Simulation summary

Calculations on HfZrTiS6 (R3, No. 146) with HSE06+D3(BJ) yield a computed energy gap of 1.06 eV.